Q: What does r2SCAN+rVV10 give for Fe4 Se5 V1 in C2/m?
A: The magnetic moment is 0.00 μB/formula unit.

Q: What does DFT-r2SCAN give for Nb3 P2 in P4/m?
A: The net magnetic moment is 0.00 μB per formula unit.

Q: What does DFT-r2SCAN give for D03 YMg3 in Fm-3m?
A: The total magnetic moment per formula unit is 0.00 μB.

Q: What does PBE0 give for O2 Po1 in Fm$\bar{3}$m?
A: The total magnetic moment is 0.00 μB/formula unit.

Task: estimate the LDA+SOC result for monoclinic wolframite-type CuWO$_4$ (remark: not the ground state).
Answer: total magnetic moment 0.84 μB per formula unit

Q: What does r2SCAN+U give for Li3 Mn1 Ni1 O5 in C2?
A: The total spin moment per formula unit is 0.00 μB.

Task: estimate the PBEsol+SOC result for Co1 Ni2 Zn1 in P4mm (remark: another spin order may be lower).
Answer: magnetic moment 2.20 μB/formula unit

Q: What does DFT-r2SCAN give for H3 Mn4 in P$\bar{4}$2m?
A: The total magnetic moment is 0.00 μB per formula unit.

Task: estimate the DFT-r2SCAN result for Hf2 N3 Y2 in R$\bar{3}$m.
Answer: total magnetic moment per formula unit 0.00 μB

Task: estimate the PBE+U result for MnGeAs2 in I-42d (remark: in its own antiferromagnetic order).
Answer: total magnetic moment 0.00 μB per formula unit

Task: estimate the DFT-r2SCAN result for As1 Fe1 N1 Th1 in P4/nmm.
Answer: net moment per formula unit 0.00 μB

Task: estimate the PBEsol+U result for Ba3 Mn2 O8 in R$\bar{3}$m (remark: other calculations of this phase find no net moment).
Answer: total spin moment 4.00 μB/formula unit

Task: estimate the PBE+U result for Ba2 Co1 O6 S1 in C2 (remark: another spin order may be lower).
Answer: magnetic moment 3.0 μB/formula unit

Task: estimate the r2SCAN+rVV10 result for Mn1 Mo3 Se8 in R$\bar{3}$m (remark: another spin order may be lower).
Answer: net magnetic moment 5.01 μB per formula unit

Task: estimate the DFT-r2SCAN result for Ru5B2 in P63/mmc.
Answer: net magnetic moment 0.00 μB/formula unit

Q: What does LAK give for C15 LuFe$_2$ in Fd$\bar{3}$m?
A: The total spin moment is 3.9 μB/formula unit.